Crystal, Space group, Method, Theoretical optical absorption onset relative to E_g [eV], Lowest photon energy with direct absorption coefficient α_dir ≥ 10 μm⁻¹ [eV], Optical absorption coefficient for vertical transitions at a wavelength of 589 nm [per μm], Ideal PCE at 0.5 μm absorber thickness (direct transitions only) [%]
tetragonal CsRbYb₂Bi₂, P4mm, r²SCAN+rVV10 shifted to the HSE06 gap, 0.13, 1.77, 15, 29.2